We ran HSE on monoclinic Cr3CuO16P4 (Pm) and found that its highest Cr on-site moment magnitude within atom-centered spheres is 2.42 μB, its highest Cu on-site moment magnitude within atom-centered spheres is 1.06 μB and its highest O on-site moment magnitude within atom-centered spheres is 0.12 μB.
We ran PBEsol+DMFT on double perovskite Ca2NiO6W and found that its calculated energy gap is 3.01 eV.
We ran r²SCAN on monoclinic Ge3RhY3 (C2/m) and found that its E_f is -1.01 eV/atom.
We ran DD-RSH-CAM on rhombohedral SSe2Y2 (R-3m) and found that its calculated E_g^dir is 3.357 eV.